{"compound": "GaZn2RuBa", "space_group": "P4/mmm", "method": "DFT (r2SCAN)", "Drude plasma energy ħΩ_p [eV]": 3.96, "v_F,rms [×10⁵ m/s]": 6.21, "ρλ [×10⁻¹⁶ Ω m²]": 21.8, "smallest intraband plasma frequency [eV]": 3.59, "maximum Drude plasma frequency [eV]": 4.60, "resistivity–mean free path product along the best axis [×10⁻¹⁶ Ω m²]": 15.7}
{"compound": "Sn3Se2S2", "space_group": "C2/m", "method": "hybrid DFT (HSE06)", "computed energy gap [eV]": 0.70}
{"compound": "cubic double perovskite InSr2SbO6", "method": "DFT (r2SCAN)", "remark": "has imaginary modes; without LO-TO splitting", "highest-frequency Γ mode without LO–TO splitting [cm^-1]": 822}
{"compound": "NiTlTe", "space_group": "C2/m", "system": "on the lattice of NiTlSe", "method": "DFT (PBEsol)", "density of states within about 0.2 eV of the Fermi energy [states/eV per atom]": 0.389}
{"compound": "Ga2Cu2SeS3", "space_group": "C2", "system": "F replacing S (F(S)), site 4c at 0.25 0.24 0.25", "method": "hybrid DFT (HSE06)", "(1−/1+) defect level above the top of the valence band [eV]": 1.32, "(1−/1+) defect level below the bottom of the conduction band [eV]": 0.61}
{"compound": "Zn2Hg2BeTe5", "space_group": "R3m", "method": "PET-OMat-S (machine-learned potential)", "remark": "without LO-TO splitting", "highest-frequency Γ mode without LO–TO splitting [cm^-1]": 464}
{"compound": "Ga2IrRhLi4", "space_group": "P-4m2", "method": "DFT (r2SCAN)", "per-atom electron population of the occupied Rh(4d) states": 8.7, "occupied Rh 4d band center relative to the Fermi level [eV]": -2.13, "per-atom electron population of the occupied Ir(5d) states": 8.3, "occupied Ir 5d band center relative to the Fermi level [eV]": -2.36, "per-atom electron population of the occupied Ga(4s) states": 1.3, "occupied Ga 4s band center relative to the Fermi level [eV]": -6.86}
{"compound": "V3InO6", "space_group": "C2/m", "method": "r²SCAN+rVV10", "remark": "the magnetic order is undecided", "magnetic moment [μB per atom]": 0.40}
{"compound": "GaPtV", "space_group": "F-43m", "system": "on the lattice of TaPtGa", "method": "B1WC", "computed energy gap [eV]": 1.08}
{"compound": "SrCaZnSbAs", "space_group": "Cmc21", "method": "r²SCAN+rVV10", "E_form [eV atom⁻¹]": -1.04}
{"compound": "Sn2AuSe", "space_group": "R-3m", "method": "r²SCAN+rVV10", "density of states at the Fermi level with spin-orbit coupling [per eV per atom]": 0.43}
{"compound": "Y2ScPdGa3Ge2", "space_group": "Amm2", "method": "DFT (r2SCAN)", "average Bader volume of Y [Å3]": 15.7, "average Bader volume of Sc [Å3]": 12.1, "average Bader volume of Pd [Å3]": 21.7, "average Bader volume of Ga [Å3]": 18.3, "average Bader volume of Ge [Å3]": 25.7}